{"formula": "NF3 (nitrogen trifluoride)", "sg": "I-43m, No. 217", "xc": "a learned potential, harmonic, on a structure that the potential relaxed and DFT didn't", "lowest zone-center optical phonon frequency (MLIP, imaginary shown as negative) [cm^-1]": -47, "ω_max(Γ) (MLIP, no LO-TO splitting) [cm^-1]": 1057, "lowest cell-doubling zone-boundary phonon frequency (MLIP, imaginary modes shown as negative) [cm^-1]": -40, "largest imaginary phonon frequency from a machine-learning potential (given as negative, 0 if none) [cm^-1]": -47, "upper limit of the phonon spectrum predicted by an ML potential [cm^-1]": 1064}
{"formula": "FeTi2P3O12", "sg": "R3c, No. 161", "case": "element: Fe", "xc": "a learned potential, harmonic, on a structure that the potential relaxed and DFT didn't", "lowest zone-center optical phonon frequency (MLIP, imaginary shown as negative) [cm^-1]": 96, "ω_max(Γ) (MLIP, no LO-TO splitting) [cm^-1]": 1196, "lowest cell-doubling zone-boundary phonon frequency (MLIP, imaginary modes shown as negative) [cm^-1]": 64, "largest imaginary phonon frequency from a machine-learning potential (given as negative, 0 if none) [cm^-1]": 0, "upper limit of the phonon spectrum predicted by an ML potential [cm^-1]": 1198, "average phonon frequency from a machine-learning interatomic potential [cm^-1]": 498}
{"formula": "CrTiNbO6", "sg": "P312", "xc": "a learned potential, harmonic, on a structure that the potential relaxed and DFT didn't", "lowest zone-center optical phonon frequency (MLIP, imaginary shown as negative) [cm^-1]": -131, "ω_max(Γ) (MLIP, no LO-TO splitting) [cm^-1]": 827, "lowest cell-doubling zone-boundary phonon frequency (MLIP, imaginary modes shown as negative) [cm^-1]": -76, "largest imaginary phonon frequency from a machine-learning potential (given as negative, 0 if none) [cm^-1]": -131, "upper limit of the phonon spectrum predicted by an ML potential [cm^-1]": 865}
{"formula": "NbSbO4", "sg": "Cc, No. 9", "xc": "a learned potential, harmonic, on a structure that the potential relaxed and DFT didn't", "lowest zone-center optical phonon frequency (MLIP, imaginary shown as negative) [cm^-1]": 83, "ω_max(Γ) (MLIP, no LO-TO splitting) [cm^-1]": 844, "lowest cell-doubling zone-boundary phonon frequency (MLIP, imaginary modes shown as negative) [cm^-1]": 48, "largest imaginary phonon frequency from a machine-learning potential (given as negative, 0 if none) [cm^-1]": 0, "upper limit of the phonon spectrum predicted by an ML potential [cm^-1]": 933, "average phonon frequency from a machine-learning interatomic potential [cm^-1]": 363}
{"formula": "PbMn4O8", "sg": "C2/m, No. 12", "xc": "a learned potential, harmonic, on a structure that the potential relaxed and DFT didn't", "lowest zone-center optical phonon frequency (MLIP, imaginary shown as negative) [cm^-1]": 21, "ω_max(Γ) (MLIP, no LO-TO splitting) [cm^-1]": 615, "lowest cell-doubling zone-boundary phonon frequency (MLIP, imaginary modes shown as negative) [cm^-1]": 16, "largest imaginary phonon frequency from a machine-learning potential (given as negative, 0 if none) [cm^-1]": 0, "upper limit of the phonon spectrum predicted by an ML potential [cm^-1]": 615, "average phonon frequency from a machine-learning interatomic potential [cm^-1]": 350}